{"formula": "Cs2Cu2HfSe4", "sg": "No. 21", "xc": "r2SCAN+rVV10", "energy above the convex hull [meV atom⁻¹]": 5, "cohesive energy per atom [eV per atom]": 4.20, "density ρ [g/cm^3]": 5.87, "formation energy per atom including spin-orbit coupling [eV per atom]": -1.161}